Computed values

We ran r²SCAN on intermetallic NbFeSn (F-43m) and found that its absorptive part of the interband relative permittivity at 0.5 eV is 19, its absorptive part of the interband relative permittivity at 0.75 eV is 9.7, its absorptive part of the interband relative permittivity at 1 eV is 4.3, its absorptive part of the interband relative permittivity at 1.25 eV is 8.1, its absorptive part of the interband relative permittivity at 1.5 eV is 12 and its absorptive part of the interband relative permittivity at 2 eV is 21. We ran r2SCAN shifted to the HSE06 gap on Sr3(BO3)P (P63/mmc) and found that its long-wavelength refractive index is 2.11, its electronic part of the relative permittivity (εel) is 4.43, its refractive index at 589 nm is 2.24, its long-wavelength birefringence is 0.073, its Δn(589 nm) is 0.112 and its reciprocal dispersive power is 10. When the (105) surface of PbDy2O2 (I4/mmm) is calculated with r²SCAN, the specific surface energy is 1.0 J/m^2. We ran PET-OMAD-S (machine-learned potential) on vanadium tungsten carbide (VWC) (P31m) and found that its elastic modulus C44 is 172.3 GPa, its isotropic Poisson ratio (VRH) is 0.286, its longitudinal wave velocity of the polycrystalline aggregate is 6.243 km/s, its S-wave velocity of the polycrystalline material is 3.415 km/s and its Debye temperature from elastic constants is 502.4 K. We ran r²SCAN on intermetallic CsRbMgPb (Ama2) and found that its unsigned quadrupole coupling constant (QCC) of Rb is 7.62 MHz, its highest ν_NQR(Rb) is 3.86 MHz, its magnesium electric field gradient (Vzz) is -3.70 ×10²¹ V/m², its η of the EFG at Mg is 0.13, its unsigned quadrupole coupling constant (QCC) of Mg is 17.8 MHz and its highest ν_NQR(Mg) is 5.33 MHz. When NaUO3 (sodium uranate(V)) (R3c) is calculated with r2SCAN+U, the hull distance is 5 meV atom⁻¹ and the calculated density is 7.15 g/cm^3. Experiment gives NaUO3 (orthorhombic CaTiO3 type, Pnma) a density of 7.2 g/cm³ (X-ray density, X-ray powder diffraction). We ran PBEsol on CoNiSi4 (P4/mmm) and found that its electron-phonon resistivity at 300 K is 7 uOhm cm. We ran r2SCAN + SOC on electrons in CdZnS2 (P-4m2) and found that its thermopower S with 1e+18 carriers/cm³ at 900 K is -420 uV/K, its thermopower S with 1e+19 carriers/cm³ at 900 K is -229 uV/K and its thermopower S with 1e+20 carriers/cm³ at 900 K is -83 uV/K. When interstitial O in β-TaON (P21/c) is calculated with HSE06, the trap level Et − Ev (+4/+3) is 0.66 eV, the trap depth Ec − Et (+4/+3) is 2.49 eV, the trap level Et − Ev (+3/+2) is 0.81 eV and the trap depth Ec − Et (+3/+2) is 2.34 eV. When Zn4SSeTe2 (I-42m) is calculated with Stillinger-Weber (force field), the volume is 25 Å³ per atom. We ran r²SCAN on intermetallic Sr2CuZn2 (C2/m) and found that its absorptive part of the interband relative permittivity at 3 eV is 4.0 and its absorptive part of the interband relative permittivity at 5 eV is 2.4. We ran r²SCAN on BaMnP2S8 (P-3) (at a temperature of 300 K) and found that its phononic part of the thermal conductivity is 1.3 W/(m K), its lattice thermal conductivity κ_pure of isotopically pure material is 1.3 W/(m K), its κph with boundary scattering for 100 nm grains is 1.1 W/(m K), its lattice heat diffusivity is 0.79 mm²/s, its CV is 1.67 MJ/(m³ K) and its heat-capacity-weighted anharmonic phonon linewidth as a percentage of frequency is 3.0.